Calculated properties

We ran DFT (r2SCAN) on trigonal TlCsTeF6 (space group P3) and found that its mean electron effective mass is 1.20 electron masses.
When trigonal Ge2Sn3S7Se3 (space group P3m1) is calculated with r²SCAN+D3(BJ), the mean electron effective mass is 0.54 electron masses.
When monoclinic YPSe4 (space group P21/c) is calculated with r²SCAN+rVV10, the mean electron effective mass is 0.87 electron masses.
We ran DFT (r2SCAN) on tetragonal La3As2O7Br (space group P42/mnm) and found that its mean electron effective mass is 1.10 electron masses.
When tetragonal BiAlPt2Zr2 (space group I-42d) is calculated with optB88-vdW, the mean electron effective mass is 0.74 electron masses.
We ran DFT (r2SCAN) on trigonal CuMgGdAs2 (space group P3m1) and found that its mean electron effective mass is 0.62 electron masses.
When monoclinic iodine monochloride (ICl) (space group P21/c) is calculated with r²SCAN+rVV10, the mean electron effective mass is 0.77 electron masses.
We ran r²SCAN+rVV10 on orthorhombic Bi3LaO4I4 (space group Amm2) and found that its mean electron effective mass is 0.29 electron masses.
We ran LDA (VWN) on rhombohedral Ca4As2HBr (space group R-3m) and found that its mean electron effective mass is 0.62 electron masses.
When Cs4PbSn3Cl12 (space group Im-3m) is calculated with r²SCAN+rVV10, the mean electron effective mass is 0.33 electron masses.
We ran rev-vdW-DF2 on trigonal Mo2WS2Se4 (space group P3m1) and found that its mean electron effective mass is 0.43 electron masses.
When monoclinic selenium (Se) (space group C2/c) is calculated with TASK, the mean electron effective mass is 0.37 electron masses.